crystal	space group	method	result
copper vanadium fluoride (CuVF6)	P-1, No. 2	r2SCAN	3d orbital population per Cu atom (occupied states) 9.1; centre of gravity of the occupied Cu 3d states with respect to the top of the valence band -2.34 eV; 3d orbital population per V atom (occupied states) 2.7; centre of gravity of the occupied V 3d states with respect to the top of the valence band -4.38 eV; 2p orbital population per F atom (occupied states) 5.6; centre of gravity of the occupied F 2p states with respect to the top of the valence band -4.77 eV
Tl4AtCl3	Cmmm, No. 65	r2SCAN+rVV10	electron effective mass along [010] 0.35 mₑ; m_e* along a 0.38 mₑ; m_e* along c 0.39 mₑ
tantalum vanadium phosphide (TaV2P)	Cmcm, No. 63	r2SCAN	ε_2 at 3 eV excluding the intraband (Drude) term 17; ε_2 at 5 eV excluding the intraband (Drude) term 10
Zn2CoTeO6	C2/c	r2SCAN+U	bulk/shear modulus ratio 2.84; speed of longitudinal sound waves 6.16 km/s; transverse elastic wave velocity v_t 3.01 km/s; average sound speed v_avg 3.39 km/s; Θ_D 447 K; minimum lattice contribution to the thermal conductivity 1.3 W m⁻¹ K⁻¹